β-silicon nitride, defect pair of an oxygen interstitial and substitutional germanium on the silicon site by HSE06 hybrid DFT -> metastable (0/−1) CTL above the VBM 2.54 eV, metastable (0/−1) CTL below the CBM 3.24 eV
diamond cubic silicon in Fd-3m, #227, defect pair of a sodium interstitial and a substitutional carbon dopant by HSE06 hybrid DFT (remark: the host may rearrange around C_Si–Na_i(0); the host may rearrange around C_Si–Na_i(-1)) -> metastable (0/−1) CTL above the VBM 0.72 eV, metastable (0/−1) CTL below the CBM 0.43 eV
hexagonal lanthanum oxide in P-3m1, #164, defect pair of substitutional strontium on the lanthanum site and substitutional nitrogen on the oxygen site by HSE06 hybrid DFT (remark: the host may rearrange around N_O–Sr_La(+1); the host may rearrange around N_O–Sr_La(0)) -> metastable (+1/0) CTL above the VBM 2.36 eV, metastable (+1/0) CTL below the CBM 2.94 eV
monoclinic gallium oxide, defect pair of a hydrogen interstitial and substitutional germanium on the gallium site by r2SCAN meta-GGA -> metastable (+1/0) CTL above the VBM 2.10 eV
periclase (magnesium oxide), substitutional gallium on the magnesium site by r2SCAN meta-GGA -> metastable (+1/0) CTL above the VBM 5.10 eV, metastable (0/−1) CTL above the VBM 4.72 eV
monoclinic zirconia, defect pair of substitutional niobium on the zirconium site and substitutional carbon on the oxygen site by HSE06 hybrid DFT (remark: the host may rearrange around C_O–Nb_Zr(+5); C_O–Nb_Zr(+5) may not be converged) -> metastable (+6/+5) CTL above the VBM 1.82 eV, metastable (+6/+5) CTL below the CBM 3.39 eV, metastable (+5/+4) CTL above the VBM 2.43 eV, metastable (+5/+4) CTL below the CBM 2.78 eV
theta-alumina in C2/m, #12, defect pair of substitutional silicon on the aluminum site and substitutional magnesium on the aluminum site by HSE06 hybrid DFT -> metastable (−1/−2) CTL above the VBM 6.45 eV, metastable (−1/−2) CTL below the CBM 0.12 eV
monoclinic hafnium oxide in P21/c, #14, defect pair of substitutional magnesium on the hafnium site and substitutional barium on the hafnium site by HSE06 hybrid DFT (remark: the host may rearrange around Ba_Hf–Mg_Hf(0)) -> metastable (0/−1) CTL above the VBM 1.43 eV, metastable (0/−1) CTL below the CBM 4.26 eV
ordered Hf0.5Zr0.5O2 in Pc, #7, defect pair of substitutional silicon on the hafnium site and substitutional fluorine on the oxygen site, alloy with ordered site occupancy by HSE06 hybrid DFT (remark: some electrons of F_O–Si_Hf(-3) may be the host's own) -> metastable (−3/−4) CTL above the VBM 5.58 eV, metastable (−3/−4) CTL below the CBM 0.00 eV
rutile tin dioxide, defect pair of substitutional antimony on the tin site and substitutional nitrogen on the oxygen site by r2SCAN meta-GGA -> metastable (+5/+4) CTL above the VBM -0.30 eV, metastable (+4/+3) CTL above the VBM -0.77 eV
wurtzite aluminum nitride, defect pair of substitutional titanium on the aluminum site and substitutional germanium on the aluminum site by HSE06 hybrid DFT -> metastable (+1/0) CTL above the VBM 4.42 eV, metastable (+1/0) CTL below the CBM 1.18 eV, metastable (0/−1) CTL above the VBM 4.41 eV, metastable (0/−1) CTL below the CBM 1.19 eV
cubic scandium oxide, defect pair of substitutional magnesium on the scandium site and substitutional magnesium on the scandium site by HSE06 hybrid DFT -> metastable (0/−1) CTL above the VBM 1.56 eV, metastable (0/−1) CTL below the CBM 4.14 eV, metastable (−1/−2) CTL above the VBM 1.18 eV, metastable (−1/−2) CTL below the CBM 4.51 eV